When Fddd TiSi2(001) with a Fm-3m YB12(111) overlayer is calculated with r²SCAN+rVV10, the closest atomic contact across the interface is 2.05 Å.

When Ga2MnTe3S (space group P1, triclinic) is calculated with r²SCAN+rVV10, the electric field gradient V_zz at Mn is -2.64 ×10²¹ V/m², the electric field gradient asymmetry η at the manganese nucleus is 0.51, the magnitude of the Mn quadrupole coupling constant is 21.1 MHz, the highest pure quadrupole resonance frequency of manganese is 6.05 MHz, the electric field gradient V_zz at S is -9.77 ×10²¹ V/m² and the electric field gradient asymmetry η at the sulfur nucleus is 0.75.

We ran r2SCAN on ZnTiZrN (space group Cmcm, orthorhombic) and found that its lightness in the CIE L*a*b* color space is 79, its colour parameter a* is 0.00, its b* (CIELAB color) is 6 and its metric chroma C*_ab is 6.

We ran r2SCAN on Bi2SrK7B15O30 (space group R32, rhombohedral) and found that its E_above_hull is 11 meV/atom, its energy of cohesion is 5.94 eV per atom, its crystallographic density D_x is 2.99 g cm⁻³ and its heat of formation with spin-orbit effects included is -2.460 eV per atom.